Computed values

When V6NiPt in Pm-3 is calculated with r2SCAN (remark: metallic, and in good metals electrons carry most of the heat), the bulk over shear modulus is 1.92, the longitudinal sound speed is 6.28 km/s, the transverse sound speed is 3.48 km/s, the mean sound speed is 3.88 km/s, the Debye temperature is 489 K and the minimum lattice thermal conductivity is 1.3 W/(m K).

We ran r2SCAN on MoSn2 in P6222 and found that its elastic constant (C11) is 228 GPa, its elastic constant (C12) is 67.6 GPa, its elastic constant (C13) is 76.9 GPa, its elastic constant (C33) is 237 GPa and its elastic constant (C44) is 71.6 GPa.

We ran r2SCAN on In2GaAlP4 in Cm (-2.4% biaxial strain in the (100) plane) and found that its lowest optical phonon at the zone centre (negative if imaginary) is 61.32 cm⁻¹, its mean electronic relative permittivity is 8.837 and its long-wavelength refractive index (mean over directions) is 2.973.

When Bi3IrO7 in P-1 is calculated with r2SCAN, the mean Bader charge (Bi) is 1.97 e, the mean Bader charge (Ir) is 2.02 e and the mean Bader charge (O) is -1.13 e.

When a silicon monovacancy adjacent to carbon incorporated on the silicon sublattice (VSi–CSi) in β-Si3N4 is calculated with PBE0 (remark: C_Si–v_Si(-4) may not be converged; some electrons of C_Si–v_Si(-6) may be the host's own; C_Si–v_Si(-6) may not be converged; C_Si–v_Si can rearrange into a lower defect), the transition level above valence band (-4/-6) is 5.72 eV.

We ran r2SCAN on Mg4Sb2N in I4/mmm and found that its plasma frequency is 3.07 eV, its rms Fermi velocity is 4.10 ×10⁵ m/s, its resistivity times mean free path is 23.2 ×10⁻¹⁶ Ω m², its lowest plasma frequency is 2.73 eV, its highest plasma frequency is 3.22 eV and its resistivity times mean free path along best axis is 20.8 ×10⁻¹⁶ Ω m².

We ran Boltzmann equation in r²SCAN+rVV10 on BaY2Se4 in Pnma and found that its share of the lattice thermal conductivity that is tunnelling between modes at 300 K by the Boltzmann equation in r2SCAN is 8.36 %, its ratio of the lattice thermal conductivity in r2SCAN with dispersion forces at 300 K in the best direction to that in the worst is 2.21, its lattice thermal conductivity in r2SCAN with dispersion forces at 300 K in the worst direction is 1.84 W/(m K), its mean width of the phonons, as a share of their frequency, in r2SCAN with dispersion forces at 300 K is 1.1 % and its mean lattice thermal conductivity at 300 K by the Boltzmann equation in r2SCAN is 2.61 W/(m K).

We ran r2SCAN on ZrAgAl(0001) in P-6m2 (terminated by half a layer of Zr over AgAl) and found that its work function is 3.00 eV.

We ran r²SCAN+D3(BJ) on an isolated sheet of Hf2ZrS4Se2 in Cm (2 layers) and found that its calculated band gap is 1.14 eV.

We ran r2SCAN on WIr5Al4(110) in P4/mmm (4.1 Å film) and found that its surface energy is 2.59 J/m2.

We ran r²SCAN, intrinsic part, bands filled at 300 K on Bi3TeS2 in P-3m1 and found that its spin Hall conductivity in r2SCAN is 100 ħ/e S/cm and its spin Hall conductivity in r2SCAN with the spin along its own flow is 146 ħ/e S/cm.

We ran PET-OMat-S (machine-learned potential) on niggliite (PtSn) (+2.25% biaxial strain in the (11-20) plane, other dimensions held) and found that its energy relative to the unstrained cell is 17.29 meV/atom and its mean in-plane stress, positive in tension is 5.439 GPa.

We ran r2SCAN on Th2Pt4BeSi3 in P-4m2 and found that its electrons per atom (filled shells, Si 3p) is 2.8 and its band centre from the Fermi level (filled shells, Si 3p) is -4.05 eV.

We ran r2SCAN on HfTiMn2 in Fm-3m and found that its sizes of spin moments (with spin-orbit coupling, Hf) is 0.37 μB, its sizes of spin moments (with spin-orbit coupling, Ti) is 1.25 μB, its sizes of spin moments (with spin-orbit coupling, Mn) is 3.04 μB and its net spin moment (with spin-orbit coupling) is 3.59 μB per formula unit.

When CsC3ON3 in P21/c is calculated with r2SCAN, the shear modulus is 5.7 GPa, the Young's modulus is 14.7 GPa, the Poisson ratio is 0.28, the density is 2.64 g/cm³, the hydrostatic bulk modulus is 9.7 GPa and the universal anisotropy index is 2.2.

We ran PET-OMAD-S (machine-learned potential) on 4H-Ag in P63/mmc (+2% biaxial strain in the (0001) plane) and found that its energy relative to the unstrained cell is 6.566 meV/atom and its mean in-plane stress, positive in tension is 3.214 GPa.